First-principles data

Crystal; Symmetry; Case; Method; Defect formation energy at the valence band maximum (q = 0) [eV]
ordered Cd0.5Zn0.5Se; No. 156; antisite Zn on the Cd sublattice (Zn_Cd), at the chemical potential limit most favorable to the defect; r²SCAN+rVV10 with HSE06 band edges; -0.10